crystal & symmetry & method & result \\
\hline
Cs$_{2}$NaMnBr$_{6}$ & I4/mmm & r2SCAN+U & volume of the unit cell (Z = 2) 664.0 Å³ \\
WMoN & Imma & GGA-PBEsol & conventional cell volume 143.4 Å³; number of formula units Z 4 \\
orthorhombic-I HfO2 & Pbca & HSE06 & unit cell volume (Z = 8) 265.2 Å³; volume per atom 11.05 Å³ \\
SrGeSe$_{2}$ & P2$_{1}$/c & r²SCAN & unit-cell volume 460.5 Å³; number of atoms in the cell 16 \\